Q: What does HSE06 give for Sr3SeO6 (space group Cc)?
A: The calculated minimum direct band gap is 4.44 eV and the calculated E$_g$^SOC is 4.44 eV.

Task: estimate the r²SCAN result for calcium indate (CaIn$_2$O$_4$) (space group Fd$\bar{3}$m).
Answer: hull distance 16 meV per atom, cohesive energy 4.85 eV/atom and crystallographic density D$_x$ 5.55 g/cm3

Q: What does HSE06 give for MgNiP$_2$O$_7$ (space group P$\bar{1}$)?
A: The calculated minimum direct band gap is 5.11 eV.

Task: estimate the r²SCAN result for La$_2$Pt$_2$Zn$_3$ (space group C2/m).
Answer: DOS at the Fermi level (SOC included) 0.45 per eV per atom and SOC-corrected cohesive energy 4.01 eV/atom

Task: estimate the r2SCAN+rVV10 result for Na$_2$HgOBr$_2$ (space group Cmcm).
Answer: E$_f$ -1.30 eV/atom

Task: estimate the r²SCAN result for monoclinic Na3Cr2US6 (space group C2/m, monoclinic).
Answer: Fermi-level DOS projected onto Cr 3d orbitals (per eV per Cr atom) 0.17, Fermi-level DOS projected onto U 6d orbitals (per eV per U atom) 0.025, Fermi-level DOS projected onto U 5f orbitals (per eV per U atom) 0.30 and Fermi-level DOS projected onto S 3p orbitals (per eV per S atom) 0.040

Q: What does r2SCAN with HSE06 band edges give for an interstitial Mo atom in rhombohedral yttrium oxyfluoride (in the growth that favours it most) (remark: further charges may be stable)?
A: The defect formation energy of the 0 charge state for E$_F$ at the valence band edge is 7.21 eV.

Q: What does r²SCAN give for RuRh$_{16}$Pt$_7$ (space group Cm)?
A: The shear modulus G is 143 GPa and the modulus of elasticity in tension is 368 GPa.

Task: estimate the r²SCAN result for Nb$_3$Te$_2$ (space group I4/mmm).
Answer: r2SCAN resistivity of a square wire of width 8 nm at 300 K 34.9 μΩ-cm

Q: What does HSE06 give for Ag$_3$BiTe$_4$ (space group Pmn2$_1$)?
A: The calculated band gap is 0.00 eV.

Q: What does r²SCAN give for Hf$_2$Ta$_2$C$_3$ (space group C2/m)?
A: The magnetization M is 0.00 μ_B/atom.

Q: What does r2SCAN + spin-orbit coupling give for conduction-band electrons in scandium dioxide (ScO$_2$) (space group C2/m)?
A: The Seebeck coefficient S at T = 900 K and doping concentration 1e+18 cm⁻³ is -809 μV K⁻¹, the Seebeck coefficient S at T = 900 K and doping concentration 1e+19 cm⁻³ is -611 μV K⁻¹, the Seebeck coefficient S at T = 900 K and doping concentration 1e+20 cm⁻³ is -412 μV K⁻¹ and the Seebeck coefficient S at T = 900 K and doping concentration 1e+21 cm⁻³ is -218 μV K⁻¹.

Q: What does r²SCAN give for Sr$_3$Ni$_3$Cu (space group Cmcm)?
A: The bare conduction-electron plasma energy E$_p$ is 2.58 eV, the minimum unscreened plasma energy over polarizations is 2.37 eV, the lowest bulk plasmon energy is 7.50 eV, the −ε$_1$/ε$_2$ at 633 nm is 0.07, the opaque-surface solar absorptance α$_{sol}$ is 46 % and the VLT (10 nm film) is 32 %.

Task: estimate the r²SCAN result for stannic oxide (SnO$_2$) (space group Pbcn) (at 300 K).
Answer: phonon frequency at 50% of cumulative κ$_{lat}$ (grain size 100 nm) 104 cm^-1 and phonon frequency at 90% of cumulative κ$_{lat}$ (grain size 100 nm) 237 cm^-1

Task: estimate the r²SCAN result for La$_3$(TeO$_6$)(BO$_3$) (space group P6$_3$).
Answer: u$_{rms}$ of La along c at 298 K 0.069 angstrom, rms vibrational amplitude of lanthanum in a direction perpendicular to c at 298 K 0.072 angstrom, u$_{rms}$ of B along c at 298 K 0.077 angstrom, rms vibrational amplitude of boron in a direction perpendicular to c at 298 K 0.076 angstrom, u$_{rms}$ of Te along c at 298 K 0.061 angstrom and rms vibrational amplitude of tellurium in a direction perpendicular to c at 298 K 0.063 angstrom

Task: estimate the r²SCAN result for Y$_6$Cu$_2$In (space group Immm).
Answer: ρλ along the worst axis 46.8 ×10⁻¹⁶ Ω m² and spin polarization of the current 11 %

Task: estimate the AM05 result for V substituting for S in PdSO4 (space group C2/c) (1 in 8).
Answer: M$_{tot}$ per cell 0.958 μ_B and maximum local spin moment 0.119 μ_B

Task: estimate the MACE-MPA-0 (machine-learned potential) result for a (110)-oriented AgIn$_4$ surface (space group I4/mmm) (4.6 Å film).
Answer: surface formation energy 0.45 J m⁻²

Q: What does r²SCAN give for AgGaCr$_4$Se$_8$ (space group F$\bar{4}$3m) (at 600 K)?
A: The phonon frequency at 50% of cumulative κ$_{lat}$ (grain size 100 nm) is 46 cm^-1 and the phonon frequency at 90% of cumulative κ$_{lat}$ (grain size 100 nm) is 119 cm^-1.

Task: estimate the r²SCAN result for BaCu$_8$As$_4$ (space group I4/m).
Answer: mean Bader effective charge Q$_B$ of Ba 1.37 e, mean Bader effective charge Q$_B$ of Cu 0.18 e and mean Bader effective charge Q$_B$ of As -0.70 e

Q: What does r2SCAN+U give for NiCoFeO$_4$ (space group Imma) (at 600 K)?
A: The phonon frequency at 50% of cumulative κ$_{lat}$ (grain size 100 nm) is 117 cm^-1 and the phonon frequency at 90% of cumulative κ$_{lat}$ (grain size 100 nm) is 310 cm^-1.

Q: What does r²SCAN give for a dilute Mo dopant in fcc copper (remark: it replaces Cu)?
A: The solution energy E$_{sol}$ (elemental solute reference) is 2.08 eV, the heat of solution ΔH$_{sol}$ at the solubility limit is 2.08 eV, the volume change ΔV is 6.5 Å³ per solute atom, the solute magnetic moment is 1.2 μ_B and the vacancy–solute binding energy at the most strongly binding neighbor site is 0.02 eV.

Q: What does r²SCAN give for Sc$_3$MgPd$_2$ (space group P4/mmm)?
A: The density of states at the Fermi level is 0.63 per eV per atom.

Q: What does r²SCAN give for Cu$_2$AsS$_3$ (space group Cmc2$_1$)?
A: The reflectance at 450 nm is 29 %, the reflectance at 550 nm is 24 %, the reflectance at 633 nm is 17 % and the reflectance at 650 nm is 18 %.